First-principles data

AM05 run on AuAgY2Te (space group No. 38) (remark: doubtful: it includes the strain energy of another functional's geometry) finished: enthalpy of mixing ΔH_mix from the P-6m2 end members Y2Ag2Te and Y2Au2Te = -3.993 meV atom⁻¹